Simulation summary

potassium(110) coating on gallium nitride (10−10) / r2SCAN+rVV10 / separation between the metal and substrate slabs 2.05 angstrom
Pt<sub>2</sub>KRbO<sub>4</sub> (space group Amm2) / DFT-r2SCAN / 2p-projected electron count per O site in the occupied bands 4.9 / mean energy of the filled oxygen 2p states measured from the valence band edge -3.81 eV
ZrAg<sub>2</sub>BaS<sub>4</sub> (space group I222), holes / r2SCAN + SOC / S (900 K, doping 1e+18 cm⁻³) 527 μV K⁻¹ / S (900 K, doping 1e+19 cm⁻³) 337 μV K⁻¹ / S (900 K, doping 1e+20 cm⁻³) 157 μV K⁻¹
Ir<sub>2</sub>Mg<sub>2</sub>Sc (space group Cmmm) / DFT-r2SCAN / imaginary part of the dielectric constant due to interband transitions at 3 eV 9.5 / imaginary part of the dielectric constant due to interband transitions at 5 eV 9.2
MnLiAs (space group P4/nmm) / DFT-PBEsol (remark: not the ground state) / cell volume per atom 15 Å^3/atom
SeS<sub>2</sub> (space group C2) / r2SCAN+rVV10 shifted to the HSE06 gap / principal refractive index at 589 nm (axis close to the bc-plane normal) 2.28 / refractive index at 589 nm for light polarized along b 2.45 / RI at 589 nm (5° from the c axis) 3.39
amorphous La-Hf-Nb-O (cation ratio La:Hf:Nb = 50:28:22) / r2SCAN+rVV10 (remark: a learned potential made the glass; this method failed its lab check; its conductivities tend to be low) / κ<sub>AF</sub>(600 K) 0.821 W m-1 K-1
Mn<sub>5</sub>O<sub>8</sub> (space group C2/m) / r2SCAN+U shifted to the HSE06 gap / theoretical optical absorption onset relative to E<sub>g</sub> 0.76 eV / direct absorption onset at α = 10 μm⁻¹ 3.57 eV / α<sub>dir</sub>(589 nm) 0.00 per μm / theoretical maximum power conversion efficiency of a 0.5 μm thick solar cell from direct absorption 2.7 %
IrY<sub>6</sub>O<sub>12</sub> (space group R-3), (0001) surface plane, 3 O termination above 3 O and 3 Y, from the bulk band edges / DFT-HSE06 / surface EA 4.8 eV
BiSb<sub>3</sub>O<sub>4</sub>Br<sub>4</sub> (space group Amm2) / r2SCAN+rVV10 / exfoliation energy per unit area 19.3 meV Å⁻² / monolayer ionization potential 6.948 eV / total magnetic moment per area of an isolated single layer 0 μB per nm² / theoretical smallest direct bandgap minus fundamental bandgap of an isolated layer 0.04 eV / theoretical ΔE<sub>g</sub> (free-standing 1L − bulk) 0.23 eV
Ba2MnWO6 (space group I4/mmm) / DFT-PBEsol (remark: not the ground state) / cell volume per atom 13 Å^3/atom
Co<sub>2</sub>Mn<sub>0.25</sub>Zr<sub>0.75</sub>Sn (space group Fm-3m), chemically disordered alloy / DFT-r2SCAN / mixing energy 24.6 meV/atom / regular solution parameter Ω 0.525 eV per shared site / net spin magnetic moment per atom 0.69 μB per atom / volumetric mass density 8.91 g cm⁻³ / (V − V<sub>Vegard</sub>)/V<sub>Vegard</sub> 0.5 %
Ru<sub>2</sub>Mn<sub>2</sub>Ti<sub>2</sub>ZrHf (space group P-4m2) / WC / net magnetic moment μ 0.1 μB per atom
ZnErCsSe<sub>3</sub> (space group Cmcm), substitutional F impurity at the Se site, Wyckoff site 8f, x = 0, y = 0.38, z = 0.56, optimal growth conditions for forming this defect / r2SCAN+rVV10 with HSE06 band edges / formation energy for E<sub>F</sub> in the middle of the band gap 1.27 eV
amorphous Hf84Zr16 oxide / r2SCAN+rVV10 (remark: a learned potential made the glass) / mean Born effective charge (BEC) on hafnium atoms 5.04 e / mean Born effective charge (BEC) on oxygen atoms -2.52 e / mean Born effective charge (BEC) on zirconium atoms 5.04 e
Cd<sub>2</sub>Si<sub>2</sub>AsP<sub>3</sub> (space group C2) / HSE06 with spin-orbit coupling where it matters, averaged at 300 K, over all directions / average hole effective mass (HSE06) 0.38 m0